r2SCAN meta-GGA predicts that ordered Hf0.5Zr0.5As in P63mc has a Drude plasma energy ħΩ_p of 2.97 eV, a Fermi velocity vF (rms) of 4.54 ×10⁵ m/s, a product of electrical resistivity ρ and carrier mean free path λ of 27.8 ×10⁻¹⁶ Ω m², a lowest plasma frequency ωp of 2.28 eV, an ωp,max of 3.26 eV and a ρλ along the most favorable axis of 23.9 ×10⁻¹⁶ Ω m².
r2SCAN meta-GGA predicts that Pd5InSe in P4/mmm has an intrinsic resistivity at 300 K of 32 micro-ohm cm.
r2SCAN+U predicts that AcVO3 in Imma has a principal EFG component Vzz at the Ac site of 13.2 ×10²¹ V/m², an EFG asymmetry parameter η at the Ac site of 0.57, a principal EFG component Vzz at the V site of 6.46 ×10²¹ V/m², an EFG asymmetry parameter η at the V site of 0.79, a V quadrupolar coupling constant CQ (absolute value) of 8.13 MHz and a highest pure quadrupole resonance frequency of vanadium of 1.62 MHz.
BEEF-vdW predicts that LiAgMn2Zr2S8 in Imm2 (remark: not the ground state) has a total magnetic moment per atom of 0.6 μ_B/atom.
r2SCAN+rVV10 with HSE06 band edges predicts that a F self-interstitial in WOF4 (tungsten oxytetrafluoride) in I4 has a zero-phonon line for hole capture in charge state -1 of 3.34 eV, an E_rel (h⁺ capture at q = -1) of 1.54 eV, a mean energy of the phonons coupled to hole capture by a centre of charge -1 of 33 meV, a lower bound to the Huang-Rhys S factor for hole capture at a centre in charge state -1 of 47.1, a classical nonradiative hole-trapping barrier (defect charge -1 before capture) of 0.53 eV and an emission peak energy for radiative hole capture in charge state -1 of 1.80 eV.
r2SCAN+rVV10 gives TlMgAsO4·6H2O in Pmn21 an interlayer binding energy without relaxation of the isolated layer of 206.1 meV Å⁻², a layer-to-layer distance in the crystal of 6.16 Å and a shortest interatomic distance between layers of 1.59 Å.
r2SCAN meta-GGA gives CaIrSi2 in Cmcm an absorptive part of the interband relative permittivity at 0.5 eV of 39, an absorptive part of the interband relative permittivity at 0.75 eV of 24, an absorptive part of the interband relative permittivity at 1 eV of 23, an absorptive part of the interband relative permittivity at 1.25 eV of 16, an absorptive part of the interband relative permittivity at 1.5 eV of 14 and an absorptive part of the interband relative permittivity at 2 eV of 9.2.
r2SCAN meta-GGA gives Mg15In in P-6m2 an average partial charge on indium by Bader partitioning of -2.94 e.
r2SCAN+D3(BJ) predicts that Sb substituting for Se (site 9 of 9) in Ta4MoSSe9 in Cm (1 in 27) has a N(E) within ~0.4 eV of EF of 0.628 states/eV per atom.
PBEsol+DMFT predicts that TiAu2 in I4/mmm has a largest paramagnetic-state d-shell local moment at long times of 0.424 μ_B and a maximum instantaneous local moment of a d shell of 1.688 μ_B.
DFT (PBEsol) gives BaSr2SiO5 in Fmmm a mean electronic dielectric constant ε∞ of 3.685 and a directionally averaged long-wavelength refractive index of 1.919.
HSE06 + SOC predicts that electrons in LiAlGe in F-43m has a peak relaxation-time-normalized power factor at 300 K of 7.5 ×10¹⁰ W/(m K² s), a peak relaxation-time-normalized power factor at 600 K of 20 ×10¹⁰ W/(m K² s) and a peak relaxation-time-normalized power factor at 900 K of 37 ×10¹⁰ W/(m K² s).
r2SCAN meta-GGA predicts that Cu4Au4Zn in I4/mmm has an average partial charge on copper by Bader partitioning of 0.26 e, an average partial charge on gold by Bader partitioning of -0.39 e and an average partial charge on zinc by Bader partitioning of 0.52 e.
r2SCAN meta-GGA gives Y4Sc5Zr2Rh9B16 in P6/mmm an atomic volume of 13 Å^3/atom.
r2SCAN meta-GGA predicts that Ra2LuRuO6 in Fm-3m has a closest Ru–O contact distance of 1.98 Å, a closest Lu–O contact distance of 2.21 Å and a closest Ra–O contact distance of 2.96 Å.
r2SCAN + SOC gives p-type conduction in Zn2SiSe4 in I-42m a thermoelectric power at 900 K and a carrier density of 1e+18 cm⁻³ of 808 uV/K, a thermoelectric power at 900 K and a carrier density of 1e+19 cm⁻³ of 610 uV/K, a thermoelectric power at 900 K and a carrier density of 1e+20 cm⁻³ of 412 uV/K and a thermoelectric power at 900 K and a carrier density of 1e+21 cm⁻³ of 215 uV/K.